VCo (Pm-3m) was studied in optB86b-vdW, where its net spin moment equals 0.92 Bohr magnetons per atom.